Calculated properties

| Compound | Symmetry | Method | Remark | Bulk bandgap retention at the surface with a semilocal functional [%] |
|---|---|---|---|---|
| tetragonal CuMg<sub>2</sub>AlSe<sub>4</sub> | #121 | derived from a search for surface states (r2SCAN) | may differ on a face or cut of like energy | 99 |